- tetragonal Ta4N4SeS3 (I4mm): GGA-PBEsol unit-cell volume 308.2 Å³, number of formula units Z 2
- CaPtSi (Pnma): GGA-PBEsol unit-cell volume 219.0 Å³, number of atoms in the cell 12, volume per atom 18.25 Å³
- tetragonal aluminum orthoarsenate (AlAsO4) (I-4): GGA-PBE unit-cell volume 199.4 Å³, number of atoms in the cell 12
- fcc metallic silver: GGA-PBEsol unit-cell volume (4 atoms) 66.59 Å³, volume per atom 16.65 Å³
- orthorhombic GaIn2As3 (Cmc21): PET-OMat-S (machine-learned potential) unit-cell volume (24 atoms) 663.3 Å³
- FrK2AgAu2Bi2 (C2/m): GGA-PBEsol unit-cell volume (Z = 2) 517.3 Å³, volume per atom 32.33 Å³
- tetragonal Mo5Ti (P4/mmm): EAM (force field) unit-cell volume 95.05 Å³, number of atoms in the cell 6
- triclinic Co3Fe3Mn2Hf4 (P-1): MACE-MPA-0 (machine-learned potential) unit-cell volume (12 atoms) 168.4 Å³, volume per atom 14.04 Å³
- orthorhombic Li2ClBr (Amm2): PET-OMat-S (machine-learned potential) unit-cell volume 165.2 Å³, number of formula units Z 2
- cubic ordered BaZr0.5Ti0.5O3 (Fm-3m): HSE06 hybrid DFT unit-cell volume (40 atoms) 543.7 Å³
- cubic CoUPbBaO6 (F-43m): OFR2 (remark: doubtful) unit-cell volume (Z = 4) 527.7 Å³
- Fe3Al (I4/mmm): r2SCAN meta-GGA unit-cell volume 97.04 Å³, number of atoms in the cell 8
- HfZrN2 (C2/m): GGA-PBEsol unit-cell volume 277.7 Å³, number of atoms in the cell 24, volume per atom 11.57 Å³
- hexagonal In2Ir (P-62m): HSE06 hybrid DFT unit-cell volume (Z = 3) 172.9 Å³
- rhombohedral GaAlIn2O6 (R3): r2SCAN meta-GGA unit-cell volume (hexagonal axes) 325.1 Å³, number of formula units Z 3, volume per atom 10.84 Å³
- Zr5MnRu4 (P4/mmm): r2SCAN meta-GGA unit-cell volume 175.7 Å³, number of atoms in the cell 10